At the r²SCAN level, Fe2PtAl2 [I4/mmm] shows a calculated E_g of 0.00 eV. At the HSE level, VTa4NbC6 [P3m1] shows a calculated E_g of 0.00 eV. According to HSE, RbNpN2 [C2/m] has a calculated E_g of 2.11 eV. At the DFT-LDA level, Zr3VTe8 [R-3m] shows a calculated E_g of 0.00 eV. At the r2SCAN+rVV10 level, Rb2CdGeI6 [R-3] shows a calculated E_g of 1.25 eV. At the HSE level, ZrSn2O6 [Pbcn] shows a calculated E_g of 4.33 eV. At the HSE level, NbNi(110) surface [P4/mmm] (5.7 Å thick film) shows a calculated E_g of 0.00 eV. According to HSE, Cs3Rb3NiF8 [R-3m] has a calculated E_g of 4.73 eV. According to HSE, Sb3AlN3P [P3m1] has a calculated E_g of 0.00 eV. According to DFT-LDA, GeCl3 [R-3] has a calculated E_g of 3.23 eV. At the HSE level, BaLaNpO6 [P-31c] shows a calculated E_g of 3.16 eV. At the HSE level, Ni14RhCu [Amm2] shows a calculated E_g of 0.00 eV.